| compound | symmetry | theory | result |
|---|---|---|---|
| C$_{11}$H$_{21}$NO$_4$ | P2$_1$ | r²SCAN+rVV10 | electron effective mass 1.70 m_0 |
| Ag1 Bi1 Se4 Sn2 | P2/m | r²SCAN+rVV10 | bulk modulus B$_0$ 61 GPa |